First-principles data

PtCoO₂ on top of ZnS(110) by r²SCAN with HSE06 band edges (remark: this method failed its lab check) -> Schottky barrier Φn 2.17 eV, Schottky barrier Φp 1.19 eV
RbSc₂Hf₅N₈ (R3̄m) by DFT-LDA -> shear modulus 134 GPa, Young's modulus 332 GPa
K₂ZnV₂O₇ (P4̄2₁m), temperature: 300 by Boltzmann equation in r²SCAN+U -> average κ_lat (r2SCAN+U, 300 K) 1.00 W/m·K, κ_lat along the lowest-conductivity axis (T = 300 K, BTE, r²SCAN+U) 0.64 W/m·K, r2SCAN+U Boltzmann-transport phonon thermal conductivity anisotropy factor (highest/lowest direction) at T = 300 K 1.83, mean relative phonon linewidth at 300 K (BTE, r2SCAN+U) 5.88 %, coherence fraction κC/κL at 300 K (r2SCAN+U, BTE) 38.64 %
Co2RhNi2Al5 (P4mm) by DFT-LDA (remark: doubtful) -> density of electronic states g(E) within roughly 0.2 eV on either side of the Fermi level 0.595 states/eV per atom, highest spin magnetic moment among all atomic sites 0.038 Bohr magnetons
MgBeS2 (Cm) by r2SCAN meta-GGA (remark: signs depend on the cell's orientation) -> frequency-doubling coefficient d11 1.76 pm/V, frequency-doubling coefficient d13 -1.44 pm/V, frequency-doubling coefficient d31 1.11 pm/V, frequency-doubling coefficient d33 1.08 pm/V, frequency-doubling coefficient d32 -0.73 pm/V, frequency-doubling coefficient d12 -0.63 pm/V
Fe₄ZnGa₃ (R3̄m), uniaxially strained by -2.4% along [11̄00] by BEEF-vdW -> density of electronic states g(E) within roughly 0.2 eV on either side of the Fermi level 1.202 states/eV per atom, spin polarisation in the vicinity of the Fermi level -74.21 %, highest spin magnetic moment among all atomic sites 1.362 Bohr magnetons
UIr (Cmcm) by r2SCAN meta-GGA -> ħω_p 3.15 eV, root mean square (RMS) electron velocity on the Fermi surface 2.35 ×10⁵ m/s, electrical resistivity times electron MFP 13.6 ×10⁻¹⁶ Ω m², plasma frequency along the direction where it is lowest 2.35 eV, ωp,max 3.71 eV, resistivity–mean free path product along the best axis 9.50 ×10⁻¹⁶ Ω m²
non-crystalline W₆₂B₃₈ by r2SCAN meta-GGA (remark: a learned potential made the glass) -> mass per unit volume 15.9 g/cc
Ag₂TeSe₂ (C2/m) by r²SCAN+rVV10 -> nearest-neighbour Ag–Se distance 2.59 angstrom, nearest-neighbour Te–Se distance 2.82 angstrom
zircon-type ScVO4 (I41/amd) by r2SCAN meta-GGA -> electron polaron level below the CBM 1.03 eV, electron self-trapping energy 0.17 eV, energy level below the CBM of an electron self-trapped on V 1.03 eV
BaCrPdAs₂ (I4̄m2) by r²SCAN + SOC -> Pd orbital moment for magnetization along the c axis 0.031 Bohr magnetons, orbital moment μL of Pd for spins parallel to the a axis 0.026 Bohr magnetons
TlCoPaS₃ (Cmcm) by r2SCAN meta-GGA -> cell volume per atom 23 Å³ per atom
In₇Te₁₀ (R32), Ti-for-In substitution (TiIn) (site 1 of 3), on 1 of 14 sublattice sites by r²SCAN+rVV10 -> total spin magnetic moment of the cell 1 Bohr magnetons, highest spin magnetic moment among all atomic sites 0.969 Bohr magnetons
26.6In₂O₃-41.8ZnO-31.6SnO₂ glass (mol%) by r²SCAN+rVV10 (remark: a learned potential made the glass) -> harmonic phonon specific heat at 100 K 0.179 J/g·K, harmonic phonon specific heat at 150 K 0.259 J/g·K, harmonic phonon specific heat at 200 K 0.319 J/g·K, harmonic phonon specific heat at 250 K 0.363 J/g·K, harmonic phonon specific heat at 300 K 0.394 J/g·K, harmonic phonon specific heat at 400 K 0.433 J/g·K
RbPm(SeO₄)₂ (P3̄) by r2SCAN meta-GGA -> electron DOS effective mass 0.60 mₑ, effective density of states in the conduction band at 300 K 1.2e+19 per cm³, E_CB2 − E_CB1 1.20 eV, valence-band hole effective mass 7.4 mₑ, hole DOS mass mdh 13 mₑ, effective density of states in the valence band at 300 K 1.2e+21 per cm³
Ti₃Sn₇O₂₀ (Cmmm), hole carriers by HSE06 + SOC -> S (900 K, doping 1e+18 cm⁻³) 697 μV K⁻¹, S (900 K, doping 1e+19 cm⁻³) 499 μV K⁻¹, S (900 K, doping 1e+20 cm⁻³) 304 μV K⁻¹, S (900 K, doping 1e+21 cm⁻³) 131 μV K⁻¹
C₁₂O₁₂Ru₄S₄ (I4̄3m), P = 1.5 GPa by r²SCAN+rVV10 (remark: without LO-TO splitting) -> top zone-centre optical mode 2159 cm-1
Zr2Ru5AlSi2 (P4/mbm) by r2SCAN meta-GGA -> second-order elastic constant C11 345 GPa, second-order elastic constant C12 167 GPa, second-order elastic constant C13 139 GPa, second-order elastic constant C33 357 GPa, second-order elastic constant C44 106 GPa, second-order elastic constant C66 139 GPa
Cs₂Rb₂TlBr₅ (C2) by DFT-LDA (remark: doubtful: it includes the strain energy of another functional's geometry) -> E_mix (ref. Cs₄TlBr₅ and Rb₄TlBr₅, both I4) 5.546 meV per atom
Cr₂RhIr (Cmmm) by r²SCAN + SOC -> Cr orbital moment for magnetization along the c axis 0.023 Bohr magnetons, orbital moment μL of Cr for spins parallel to the a axis 0.022 Bohr magnetons
Sr3Cu3(PO4)4 (C2/c) by r2SCAN meta-GGA -> calculated min. direct gap 1.09 eV
BaCuAgSn₂ (I4̄m2) by r2SCAN meta-GGA -> cell volume per atom 26 Å³ per atom
Rh2SiAs (Pmn21) by r2SCAN meta-GGA -> imaginary part of the interband dielectric function at 3 eV 17, imaginary part of the interband dielectric function at 5 eV 11
MoCoP (P-62m) by r2SCAN meta-GGA -> ħω_p 2.09 eV, root mean square (RMS) electron velocity on the Fermi surface 2.00 ×10⁵ m/s, electrical resistivity times electron MFP 24.7 ×10⁻¹⁶ Ω m², plasma frequency along the direction where it is lowest 2.02 eV, ωp,max 2.12 eV, resistivity–mean free path product along the best axis 23.9 ×10⁻¹⁶ Ω m²
Sn₂SeS₃ (R3̄m) by mBEEF -> cell volume per atom 25 Å³ per atom
KAlAs₂O₇ (P1̄) by r2SCAN meta-GGA -> maximum polar-mode LO frequency ωLO 1000 cm-1
CaPd4Si12 (Im-3) by r2SCAN meta-GGA -> avg. Bader vol. (Ca) 13.9 Å³, avg. Bader vol. (Pd) 20.3 Å³, avg. Bader vol. (Si) 16.4 Å³
CaY₂ZrO₆ (R3), Co-for-Zr substitution (CoZr) by r²SCAN with HSE06 band edges (remark: further charges may be stable) -> full width at half maximum of the emission band at 300 K for hole capture at charge -2 0.63 eV
amorphous Ta74Zr21Si5 oxide by r²SCAN with HSE06's shift (remark: a learned potential made the glass) -> calculated optical band gap (Tauc) 4.716 eV, n (λ = 633 nm) 2.064
ZrSSe (P2₁/m), ε_biax = +0.75% in the (100) plane by r²SCAN+D3(BJ) (remark: without LO-TO splitting) -> top zone-centre optical mode 313 cm-1
ScTaN₂ (R3m) by DFT-LDA -> density of electronic states g(E) within roughly 0.2 eV on either side of the Fermi level 0.064 states/eV per atom
Li2TlGaS4 (I-4) by DFT (PBEsol) -> cell volume per atom 21 Å³ per atom